1. hafnium zirconium oxide Hf7ZrO16 in I-4m2, inner-shell 1s electrons of O atoms: HSE06 binding energy from the valence band top 526.38 eV
2. gallium aluminum oxide GaAl7O12 in R-3, inner-shell 1s electrons of O atoms: HSE06 binding energy from the valence band top 527.11 eV
3. cadmium zinc selenide CdZn3Se4 in P-43m, inner-shell 3d5/2 electrons of Cd atoms: HSE06 binding energy from the valence band top 401.73 eV
4. Ag6SiO8S in I41/amd, inner-shell 3d electrons of Ag atoms, reference: silver, in space group 225: r2SCAN binding energy from the valence band top 367.24 eV, binding energy shift -1.06 eV, initial state part of the shift -1.78 eV, screening part of the shift 0.72 eV
5. GeSe2O6 in P21/c, inner-shell 1s electrons of O atoms: HSE06 binding energy from the valence band top 527.53 eV
6. BaCa2MgSi2O8 in P-3, O 1s core level, reference: IrO2, in space group 136: r2SCAN binding energy from the valence band top 528.46 eV, binding energy shift -1.54 eV, initial state part of the shift -4.01 eV, screening part of the shift 2.47 eV
7. α-Bi2O2(SeO3) in Aem2, Bi 4f7/2 core level: HSE06 binding energy from the valence band top 155.39 eV
8. lanthanum stannate pyrochlore, inner-shell 3d electrons of Sn atoms, reference: white tin, in space group 141: r2SCAN binding energy from the valence band top 484.02 eV, binding energy shift -0.88 eV, initial state part of the shift -2.64 eV, screening part of the shift 1.76 eV
9. orthorhombic perovskite calcium titanium oxide, inner-shell 2p3/2 electrons of Ca atoms: HSE06 binding energy from the valence band top 342.50 eV
10. orthorhombic beryllium silicon nitride, inner-shell 1s electrons of N atoms, reference: TiN, in space group 225: r2SCAN binding energy from the valence band top 395.26 eV, binding energy shift -1.91 eV, initial state part of the shift -3.73 eV, screening part of the shift 1.82 eV
11. indium(III) nitride (InN), inner-shell 1s electrons of N atoms, reference: TiN, in space group 225: r2SCAN binding energy from the valence band top 395.02 eV, binding energy shift -2.15 eV, initial state part of the shift -2.11 eV, screening part of the shift -0.04 eV
12. BaFe2P2O8 in P1, inner-shell 3d electrons of Ba atoms, reference: barium, in space group 229: r2SCAN binding energy from the valence band top 781.14 eV, binding energy shift 0.64 eV, initial state part of the shift -1.68 eV, screening part of the shift 2.32 eV